Calculated properties

According to r2SCAN+rVV10, BiPd₃O₄ (bismuth palladium oxide) (space group Pm3̄n, cubic) has a density of 9.74 g/cm³, a decomposition energy ΔEd (compound minus competing phases) of 87 meV/atom, a cohesive energy of 4.13 eV per atom and a density of states at the Fermi energy of 0.42 per eV per atom.